Calculations on CoNi2MgC [P4/mmm] with rVV10 yield a unit cell volume (Z = 1) of 55.76 Å³ and a volume per atom of 11.15 Å³.
With SevenNet-0 (machine-learned potential), we obtain for Sc2InGa2N5 [Imm2, No. 44] a unit cell volume (20 atoms) of 223.2 Å³.
With r²SCAN, we obtain for Cu2ZnGeO4 [Pc, No. 7] a unit cell volume (Z = 2) of 188.2 Å³ and a volume per atom of 11.76 Å³.
Calculations on PbSb2O6-type SrSb2O6 [P-31m] with revTPSS yield a unit cell volume (9 atoms) of 133.4 Å³.
With LDA, we obtain for InSiS3 [P-31m] a unit cell volume (10 atoms) of 207.2 Å³.
With r²SCAN, we obtain for Ba2Mg4AgGe3 [P-4m2, No. 115] a unit cell volume (Z = 1) of 251.0 Å³.
Calculations on CuSb2 [Fm-3m, No. 225] with r2SCAN+rVV10 yield a unit cell volume (Z = 4) of 278.0 Å³.
Calculations on SrSn3 [R-3m, No. 166] with r²SCAN yield a unit cell volume (hexagonal axes, Z = 6) of 814.1 Å³.
With PBEsol, we obtain for FeCd2 [Cmcm, No. 63] a unit cell volume (Z = 4) of 203.7 Å³ and a volume per atom of 16.97 Å³.
Calculations on ordered CdTe0.75S0.25 [P-43m, No. 215] with MACE-MPA-0+D3(BJ) (machine-learned potential) yield a unit cell volume (8 atoms) of 257.3 Å³.
With PET-OMAD-S (machine-learned potential), we obtain for CsCl-type YRh a unit cell volume of 38.61 Å³, a number of formula units Z of 1 and a volume per atom of 19.30 Å³.
With r²SCAN, we obtain for ordered Hg0.5Zn0.5Te [P3m1, No. 156] a unit cell volume (4 atoms) of 127.0 Å³ and a volume per atom of 31.76 Å³.